Calculated properties

1. CdO in P4$_{2}$/mnm: GGA-PBEsol conventional cell volume (Z = 4) 136.3 Å³
2. CaAl$_{2}$Cu$_{4}$ in I4/mmm: PET-OMAD-S (machine-learned potential) conventional cell volume 205.6 Å³, number of formula units Z 2, volume per atom 14.68 Å³
3. Ho$_{2}$Ga$_{3}$Si in Pmm2: r²SCAN conventional cell volume (6 atoms) 118.3 Å³, volume per atom 19.72 Å³
4. KRbLi$_{2}$Te$_{2}$ in P4mm: r²SCAN unit cell volume 188.6 Å³, number of atoms in the cell 6
5. LaZnSbO in P4/nmm: r²SCAN+rVV10 unit cell volume (8 atoms) 168.7 Å³, volume per atom 21.09 Å³
6. ThAgAu$_{2}$ in P6$_{3}$/mmc: r²SCAN volume of the unit cell (Z = 2) 178.0 Å³
7. Zr$_{2}$SnS$_{2}$Se$_{4}$ in Cm: r²SCAN+D3(BJ) volume of the unit cell (Z = 2) 444.5 Å³
8. Au$_{3}$NbS$_{3}$Se in R3m: DFT-LDA unit-cell volume (hexagonal axes) 594.3 Å³, number of atoms in the cell 24